Computed values

| compound | symmetry | functional | result |
|---|---|---|---|
| La3Ru2Zn4 | No. 12 | optB88-vdW | conventional cell volume 408.0 Å³; number of atoms in the cell 18 |
| GeTi2SiSb2 | No. 115 | r²SCAN | conventional cell volume 110.1 Å³; number of atoms in the cell 6 |
| Sr2(SeO3)(SeO4) | P-1 | r2SCANh | conventional cell volume (Z = 2) 339.5 Å³ |
| KVF6 (potassium hexafluorovanadate(V)) | No. 148 | r2SCAN+rVV10 | conventional cell volume (hexagonal axes) 319.0 Å³; number of atoms in the cell 24; volume per atom 13.29 Å³ |
| ScZn2Ge | No. 123 | r²SCAN | conventional cell volume 65.28 Å³; number of atoms in the cell 4 |
| Sc8IrPd2 | No. 12 | r²SCAN | conventional cell volume 456.1 Å³; number of atoms in the cell 22 |
| Ca3Y3ScAl6Sn3O24 | No. 167 | r2SCAN+rVV10 | conventional cell volume (hexagonal axes, Z = 6) 2837 Å³; volume per atom 11.82 Å³ |
| Cu3BeS4 | No. 121 | r²SCAN | conventional cell volume 264.0 Å³; number of formula units Z 2 |
| PbSnHfZrO6 | No. 216 | GGA-PBEsol | conventional cell volume 559.0 Å³; number of atoms in the cell 40 |
| VRh | No. 65 | r2SCAN+SOC | conventional cell volume 107.1 Å³; number of atoms in the cell 8 |
| Sn2GeC | No. 122 | LDA | conventional cell volume (Z = 4) 338.5 Å³ |
| Nb3VCN3 | Pmm2 | PET-OMat-S (machine-learned potential) | conventional cell volume (Z = 1) 85.37 Å³ |
| YRu2CP | No. 63 | r2SCAN+rVV10 | conventional cell volume (20 atoms) 289.0 Å³ |
| MgAs2O6 | No. 162 | MACE-MPA-0 (machine-learned potential) | conventional cell volume 94.73 Å³; number of atoms in the cell 9 |
| Ca4Bi2S | Fmmm | GGA-PBEsol | conventional cell volume 867.7 Å³; number of atoms in the cell 28 |
| PdNiGe2 | No. 11 | LDA | conventional cell volume 114.2 Å³; number of atoms in the cell 8 |